First-principles data

formula & symmetry & system & theory & result \\
\hline
Ti2TaC & P63/mmc & at 5 GPa & r2SCAN meta-GGA & unit cell dimension a 2.973 Å; c lattice constant 14.53 Å; crystallographic density D_x 8.622 g/cc; avg. NN distance r_NN 2.313 Å; shortest center-to-vertex distance in the Ti coordination polyhedron 2.093 Å; d_max from Ti to its first coordination shell 2.093 Å \\
Co3 Fe5 Ni1 Pt1 & P4mm & -0.5% uniaxial strain along [110] & DFT (PBEsol) & unit cell dimension a 2.680 Å; c lattice constant 15.91 Å; crystallographic density D_x 10.31 g/cc; avg. NN distance r_NN 2.438 Å; shortest center-to-vertex distance in the Pt coordination polyhedron 2.656 Å; d_max from Pt to its first coordination shell 2.680 Å \\